Simulation summary

| formula | space group | system | theory | remark | (+/−) thermodynamic transition level above the valence band edge [eV] | (+/−) thermodynamic transition level below the conduction band edge [eV] |
|---|---|---|---|---|---|---|
| terbium holmium sulfide TbHo3S6 | P2_1/m | Mg at the Tb position | r2SCAN with HSE06 band edges | further charges may be stable; 4f levels left out | 0.38 | 1.52 |